Task: estimate the DFT-LDA result for WSSe in R3m.
Answer: unit cell volume (hexagonal axes, 9 atoms) 163.3 Å³

Q: What does r2SCAN meta-GGA give for AgNa5Cl6 in C2/m?
A: The volume of the unit cell is 525.8 Å³ and the number of atoms in the cell is 24.